compound	space group	method	enthalpy of formation [eV atom⁻¹]
Cs2GeI2Br4	I4/mmm	HSEsol	-1.12